First-principles data

Co$_{2}$P in I4/mmm
functional: r2SCAN+rVV10
cell volume V: 66.12 Å³
number of atoms in the cell: 6

PdGe14Si17 in Pm
functional: r²SCAN
cell volume V: 676.5 Å³
number of formula units Z: 1

SnSiTe in P4/nmm
functional: r2SCAN+rVV10
cell volume V (Z = 2): 150.1 Å³

Ir$_{2}$Zr in Fd-3m
functional: r²SCAN
cell volume V (24 atoms): 402.7 Å³

YCoNi4 in Cmmm
functional: r²SCAN
cell volume V: 161.2 Å³
number of atoms in the cell: 12

Bi$_{4}$Gd$_{2}$O$_{9}$ in Ibam
functional: r²SCAN
cell volume V: 1035 Å³
number of atoms in the cell: 60

Na$_{2}$CsAs in R-3m
functional: mBEEF
cell volume V (hexagonal axes, Z = 3): 417.2 Å³
volume per atom: 34.77 Å³

ScRb$_{3}$Br$_{6}$ in P-31c
functional: GGA-PBE
cell volume V (20 atoms): 881.4 Å³

AgCd$_{5}$Pd$_{2}$ in Cmmm
functional: PET-OMat-S (machine-learned potential)
remark: doubtful: it relaxed to a cell whose proportions differ from the given one's by over 8%
cell volume V: 302.5 Å³
number of atoms in the cell: 16
volume per atom: 18.91 Å³

GeSi3 in Pmma
functional: LDA
cell volume V (8 atoms): 162.7 Å³

AgPd$_{2}$Ba$_{2}$ in C2/c
functional: r²SCAN
cell volume V (20 atoms): 536.2 Å³
volume per atom: 26.81 Å³

CdMg$_{2}$S$_{3}$ in Fdd2
functional: r2SCAN+rVV10
cell volume V: 2228 Å³
number of formula units Z: 16
volume per atom: 23.21 Å³

NpTm$_{6}$O$_{12}$ in R-3
functional: r²SCAN
cell volume V (hexagonal axes): 757.0 Å³
number of atoms in the cell: 57

CuMgP in P6$_{3}$/mmc
functional: r²SCAN
cell volume V (6 atoms): 92.82 Å³
volume per atom: 15.47 Å³

gamma-GaSe in R3m
functional: rVV10
cell volume V (hexagonal axes): 307.5 Å³
number of formula units Z: 6

Bi$_{2}$BaO$_{4}$ in R-3m
functional: HSE06+D3
cell volume V (hexagonal axes): 431.9 Å³
number of atoms in the cell: 21
volume per atom: 20.56 Å³

TlLiKBr$_{3}$ in P2$_{1}$/m
functional: r2SCAN+rVV10
cell volume V (Z = 2): 406.3 Å³

rhombohedral AlBiO$_{3}$ in R3c
functional: MS1
cell volume V (hexagonal axes): 335.7 Å³
number of formula units Z: 6

Mg$_{2}$Hg$_{2}$Sr$_{3}$P$_{4}$ in P-3m1
functional: PET-OMAD-S (machine-learned potential)
cell volume V: 263.9 Å³
number of formula units Z: 1

Sc$_{2}$PBi in R3m
functional: r²SCAN
cell volume V (hexagonal axes, Z = 3): 271.7 Å³

HgNaCsTe$_{2}$ in I-4m2
functional: PET-OMat-S (machine-learned potential)
cell volume V: 378.5 Å³
number of atoms in the cell: 10
volume per atom: 37.85 Å³

Bi$_{4}$Rb$_{4}$O$_{11}$F in P4/mmm
functional: r2SCAN+rVV10
cell volume V (Z = 1): 306.0 Å³

CuPd$_{8}$Ge$_{2}$ in Immm
functional: PET-OMat-S (machine-learned potential)
cell volume V: 334.7 Å³
number of atoms in the cell: 22
volume per atom: 15.21 Å³

AlScO$_{3}$ perovskite in Pnma
functional: r2SCAN+D3(BJ)-ATM
cell volume V (Z = 4): 184.5 Å³
volume per atom: 9.225 Å³